First-principles data

Calculations on Co3ZnZr4 (space group Pmm2, #25) with r2SCAN meta-GGA yield a density of 7.41 g/cm³. With r2SCAN+rVV10, we obtain for FHgN (space group P21/c, #14) a hole density of states mass of 4.1 m_e, an effective density of valence states at 300 K of 2.1e+20 per cm³ and a distance to the next valence band of 0.00 eV. Calculations on a (100) slab of Ca6HfO8 (space group Fm-3m, #225) with r2SCAN+rVV10 (remark: from the mean of two faces 0.3 eV apart) yield a surface semilocal electron affinity of 0.31 eV and a surface semilocal ionisation energy of 4.98 eV. With r2SCAN meta-GGA, we obtain for As4HfNi3PdTi2 (space group Pm, #6) a states at Fermi level with spin-orbit coupling of 0.15 per eV per atom. Calculations on V6PtGe (space group Pm-3) with r2SCAN meta-GGA yield an interband ε2 (0.5 eV) of 91, an interband ε2 (0.75 eV) of 47, an interband ε2 (1 eV) of 52, an interband ε2 (1.25 eV) of 58, an interband ε2 (1.5 eV) of 50 and an interband ε2 (2 eV) of 36. With r2SCAN meta-GGA, we obtain for Ca2Ag3AlSn4 (space group P-4m2) a states at the Fermi level per eV per atom of its element (Ca 3d) of 0.16, a states at the Fermi level per eV per atom of its element (Ag 4d) of 0.046, a states at the Fermi level per eV per atom of its element (Al 3p) of 0.045, a states at the Fermi level per eV per atom of its element (Sn 5s) of 0.044 and a states at the Fermi level per eV per atom of its element (Sn 5p) of 0.30. With DFT (PBEsol), we obtain for Na6S2Se (space group I4/mmm, #139) a density of 2.166 g/cm³, a mean distance to the nearest neighbour of 2.844 Å, a lattice constant a of 4.663 Å, a lattice constant c of 19.82 Å and a mean distance from the Na site to its first shell of neighbours of 3.084 Å. Calculations on AuCu3-type Ga3Sc with r2SCAN meta-GGA (remark: metallic, and in good metals electrons carry most of the heat) yield an electronic thermal conductivity by Wiedemann Franz at 300 K of 58 W/(m K), a bulk over shear modulus of 2.08, a longitudinal sound speed of 4.67 km/s, a transverse sound speed of 2.53 km/s, a mean sound speed of 2.82 km/s, a Debye temperature of 328 K and a minimum lattice thermal conductivity of 0.82 W/(m K).